[DFT (r2SCAN)] La3ZnGa in No. 63: volume of the unit cell = 578.2 Å³, number of atoms in the cell = 20
[DFT (r2SCAN)] La2Ni2Zn in C2/c: volume of the unit cell = 407.2 Å³, number of atoms in the cell = 20
[r2SCAN+rVV10] caesium oxide (Cs2O) in No. 227: volume of the unit cell (48 atoms) = 1538 Å³, volume per atom = 32.05 Å³
[DFT (r2SCAN)] CsNaV2O6 in I4/mmm: volume of the unit cell = 745.6 Å³, number of formula units Z = 4
[DFT-PBEsol] LaNiCuSi2 in No. 119: volume of the unit cell (10 atoms) = 162.0 Å³
[SevenNet-0 (machine-learned potential)] Au7In2Ga2 in No. 12: volume of the unit cell (22 atoms) = 451.9 Å³
[DFT (r2SCAN)] Ti2Ni2RhPtAl2 in No. 115: volume of the unit cell = 109.4 Å³, number of formula units Z = 1
[DFT (r2SCAN)] C14 ScFe2 in No. 194: volume of the unit cell = 175.3 Å³, number of atoms in the cell = 12
[SevenNet-l3i5 (machine-learned potential)] Sr2HfRuO6 in I4/m: volume of the unit cell (Z = 2) = 264.4 Å³, volume per atom = 13.22 Å³
[r2SCAN+SOC] RuPdSi2 in No. 123: volume of the unit cell (4 atoms) = 52.72 Å³, volume per atom = 13.18 Å³
[MACE-MPA-0 (machine-learned potential)] Ga2AlN3 in No. 36: volume of the unit cell = 272.6 Å³, number of formula units Z = 4
[HSE06+D3] AlGaSeS in Pm: volume of the unit cell = 190.3 Å³, number of formula units Z = 2